According to PBEsol+DMFT, VW3N4 (space group Imm2) has a largest screened d-shell local moment in the paramagnetic phase of 0.247 μ_B, a largest instantaneous d-shell magnetic moment of 1.755 μ_B and a mass enhancement m*/m of 1.135.
At the DFT-r2SCAN level, CoCr₄Te₈ (space group P-3m1) shows a Te 5p PDOS per atom integrated over occupied states of 4.4 and a band center ε_5p − EF of occupied Te states of -2.91 eV.
At the r2SCAN+U level, Ba5Cr5O14 (space group C2/m) shows a dE_g/dP of 5.3 meV/GPa, a theoretical dE_g/d ln V of -0.58 eV, a theoretical volume deformation potential of the minimum direct band gap of -0.47 eV, a log-log slope of magnetic moment versus volume of 0.25 and a bulk modulus of 109 GPa.
According to DFT-r2SCAN, MgPt₃ (space group Cmmm) has an absorptive part of the interband relative permittivity at 0.5 eV of 81, an absorptive part of the interband relative permittivity at 0.75 eV of 49, an absorptive part of the interband relative permittivity at 1 eV of 30, an absorptive part of the interband relative permittivity at 1.25 eV of 21, an absorptive part of the interband relative permittivity at 1.5 eV of 17 and an absorptive part of the interband relative permittivity at 2 eV of 14.
According to r2SCAN+rVV10, La₈Bi₅Te (space group I-4) has an avg. Bader charge (La) of 1.25 e, an avg. Bader charge (Bi) of -1.70 e and an avg. Bader charge (Te) of -1.54 e.
At the r2SCAN with HSE06 band edges level, a hafnium self-interstitial in ordered Hf₀.₇₅Zr₀.₂₅O₂ (space group P1) (remark: further charges may be stable) shows a photoluminescence linewidth at 300 K for recombination of a valence-band hole with the defect in charge state +3 of 0.70 eV.
According to DFT-HSE06, Au₃InSb (space group P-6m2) has a near-Fermi-level density of states (DOS, window half-width ≈ 0.2 eV) of 0.494 states/eV per atom.
At the r2SCAN+U+rVV10 level, CsKCoI₄ (space group P2₁/m) shows a Curie-Weiss temperature θCW of -15 K.
At the DFT-r2SCAN level, Ta₃V (space group Pm) shows a volume per atom of 17.1 Å³ per atom.
According to DFT-PBEsol, B₄PAsSb₂ (space group Amm2) (-1.5% (010) biaxial strain) (remark: without LO-TO splitting) has a highest phonon wavenumber at q = 0 (without LO–TO splitting) of 711 cm^-1.
According to r2SCAN+DMFT at 600 K with U = 7.3 eV, J = 1.25 eV and a fixed double counting, paramagnetic, Co₂TaGa (space group Fm-3m) (u: 7.3, j: 1.25, double counting: fixed, bands: r2scan, kelvin: 600) has a DMFT bandgap Eg in the PM phase of 0.0 eV, a maximum persistent local magnetic moment along one axis in the paramagnetic state (DMFT) of 0.59 μ_B and a maximum DMFT instantaneous local moment √⟨m_z²⟩ of 1.506 μ_B.
At the DFT-r2SCAN level, NbPSe (space group Immm) shows an absorptive part of the interband relative permittivity at 3 eV of 20 and an absorptive part of the interband relative permittivity at 5 eV of 15.
According to DFT-r2SCAN, In₉Sn₂Bi (space group P4/mmm) has a first-neighbor distance r(In–Sn) of 3.33 Å, a minimum In–In interatomic distance of 3.35 Å and a first-neighbor distance r(In–Bi) of 3.38 Å.
According to DFT-r2SCAN, Pd12Pt3Al (space group P4/mmm) has an avg. Bader charge (Pd) of -0.09 e, an avg. Bader charge (Pt) of -0.23 e and an avg. Bader charge (Al) of 1.83 e.
According to DFT-r2SCAN, Sc₆O₅ (space group C2/m) has a net spin moment of 0.00 Bohr magnetons per atom.
According to DFT-r2SCAN, Ba₂LaSbO₆ (space group Pn-3) has a crystal density of 6.46 g cm⁻³.
At the DFT-r2SCAN level, a (211)-oriented K₃InP₂ surface (space group Ibam) shows an E_surf of 0.31 J/m².
At the DFT-r2SCAN level, Co₃CrSe₄ (space group P-43m) shows a theoretical VBM–CBM gap of 0.24 eV.
At the DFT-r2SCAN level, SrIrGe₃ (space group I4mm) shows a plasma frequency along the a axis of 3.7 eV and a Drude plasma energy ħω_p in the c direction of 4.7 eV.
According to DFT-r2SCAN, ordered MgIn₀.₂₅Ga₀.₇₅ (space group P4/mmm) has a free-carrier plasma energy without interband screening of 8.91 eV, a lowest bare plasma energy over all polarisations of 8.70 eV, a lowest volume plasmon energy Ep of 12.56 eV, a plasmonic quality factor −ε1/ε2 at 633 nm of 8.9, an αs (opaque sample) of 12 % and a luminous transmittance T_lum for a 10 nm thin film of 48 %.
At the SevenNet-l3i5 (machine-learned potential) level, Ti₂TaCo₃ (space group P4/mmm) shows an elastic modulus C44 of 16.98 GPa, a Poisson's ratio (Hill) of 0.449, a vL (polycrystal) of 4.515 km/s, a transverse wave speed cT in a polycrystalline solid of 1.376 km/s and a θD from the mean sound velocity of 196.2 K.
At the DFT-r2SCAN level, TaNbIrPt (space group Pmmm) shows a free-carrier plasma energy without interband screening of 7.03 eV, a lowest bare plasma energy over all polarisations of 6.98 eV, a lowest volume plasmon energy Ep of 13.81 eV, an αs (opaque sample) of 38 %, a luminous transmittance T_lum for a 10 nm thin film of 14 % and a hyperbolic bandwidth of 0.00 eV.
According to DFT-PBEsol, Sb substituting for S (next to 3 In and 1 Mg) in MgMnIn4S8 (space group R3m) (1 in 16) (remark: not the ground state) has a substitutional energy of 2.64 eV.
According to DFT-r2SCAN, Pt₄Cd₃Al (space group P4/mmm) has an EFG tensor eigenvalue Vzz for Al of -0.47 ×10²¹ V/m², an EFG asymmetry (Al) of 0.00, a magnitude of the Al quadrupole coupling constant of 1.66 MHz and an Al NQR frequency ν_NQR (highest line) of 0.498 MHz.
According to DFT-r2SCAN, Yb₄Rh₇Ge₆ (space group Im-3m) has a net spin moment of 0.06 Bohr magnetons per atom.
At the r2SCAN with HSE06 band edges level, an oxygen vacancy defect in ZnGa₂O₄ (space group Imma) (8h site at (0, 0.01, 0.24)) (remark: further charges may be stable) shows an unpaired electron count at charge +2 of 0.00, an unpaired electron count at charge +1 of 1 and an unpaired electron count at charge 0 of 0.00.
According to r2SCAN with HSE06 band edges, N on O's site in scheelite LuNbO4 (space group I41/a) (remark: further charges may be stable) has a trap level Et − Ev (2+/3+) of 1.02 eV, a trap depth Ec − Et (2+/3+) of 4.33 eV, a trap level Et − Ev (−/2+) of 1.89 eV and a trap depth Ec − Et (−/2+) of 3.46 eV.
As measured, In14Sn5S26 (monoclinic, high-temperature form) has a density of 5.03 g/cm³ (single crystal, calculated from X-ray cell). At the DFT-r2SCAN level, In₁₄Sn₅S₂₆ (space group Cm) shows an energy above the convex hull of 25 meV atom⁻¹, a cohesive energy per atom of 3.50 eV atom⁻¹, a crystal density of 4.89 g cm⁻³ and a formation energy per atom including spin-orbit coupling of -0.676 eV atom⁻¹.
At the r2SCAN with HSE06 band edges level, a magnesium substitutional on aluminum in CaAl₄S₇ (space group Pmn2₁) (Wyckoff 4b, (x, y, z) = (0.25, 0.84, 0.73)) shows a trap level Et − Ev (−/0) of 1.29 eV and a trap depth Ec − Et (−/0) of 3.23 eV.
At the DFT-HSE06 level, B₂PBi (space group R3m) shows a theoretical VBM–CBM gap of 0.46 eV.
At the r2SCAN with HSE06's shift level, amorphous As42Ge22Se36 (remark: a learned potential made the glass) shows a refractive index at a wavelength of 1550 nm of 3.355.
At the DFT-r2SCAN level, Pd3Si (space group Pnma) shows an EFG tensor eigenvalue Vzz for Si of 0.89 ×10²¹ V/m² and an EFG asymmetry (Si) of 0.64.